DFT results

Task: estimate the DFT-r2SCAN result for Ni12Mg2Si7 (P-6).
Answer: ε″ (interband, 3 eV) 10 and ε″ (interband, 5 eV) 8.5

Q: What does DFT-r2SCAN give for FeMn3 (Cmcm)?
A: The ε″ (interband, 0.5 eV) is 53, the ε″ (interband, 0.75 eV) is 48, the ε″ (interband, 1 eV) is 38, the ε″ (interband, 1.25 eV) is 32, the ε″ (interband, 1.5 eV) is 30 and the ε″ (interband, 2 eV) is 27.

Q: What does DFT-r2SCAN give for LaRuSi (P4/nmm)?
A: The ε″ (interband, 0.5 eV) is 19, the ε″ (interband, 0.75 eV) is 18, the ε″ (interband, 1 eV) is 26, the ε″ (interband, 1.25 eV) is 17, the ε″ (interband, 1.5 eV) is 14 and the ε″ (interband, 2 eV) is 18.

Q: What does r2SCAN+rVV10 give for LaCaBa2S4 (P2/m)?
A: The ε″ (interband, 3 eV) is 0.10 and the ε″ (interband, 5 eV) is 4.5.

Q: What does DFT-r2SCAN give for TiLaP2 (R-3m)?
A: The ε″ (interband, 0.5 eV) is 22, the ε″ (interband, 0.75 eV) is 13, the ε″ (interband, 1 eV) is 13, the ε″ (interband, 1.25 eV) is 11, the ε″ (interband, 1.5 eV) is 11 and the ε″ (interband, 2 eV) is 13.

Task: estimate the DFT-r2SCAN result for CuPdBaP2 (I-4m2).
Answer: ε″ (interband, 0.5 eV) 17, ε″ (interband, 0.75 eV) 9.2, ε″ (interband, 1 eV) 6.3, ε″ (interband, 1.25 eV) 11, ε″ (interband, 1.5 eV) 20 and ε″ (interband, 2 eV) 10

Task: estimate the DFT-r2SCAN result for Pt4La2Ge3As (P-4m2).
Answer: ε″ (interband, 0.5 eV) 66, ε″ (interband, 0.75 eV) 37, ε″ (interband, 1 eV) 26, ε″ (interband, 1.25 eV) 19, ε″ (interband, 1.5 eV) 16 and ε″ (interband, 2 eV) 15

Task: estimate the DFT-r2SCAN result for GaZn7 (Fm-3m).
Answer: ε″ (interband, 0.5 eV) 141, ε″ (interband, 0.75 eV) 40, ε″ (interband, 1 eV) 17, ε″ (interband, 1.25 eV) 8.9, ε″ (interband, 1.5 eV) 5.4 and ε″ (interband, 2 eV) 3.9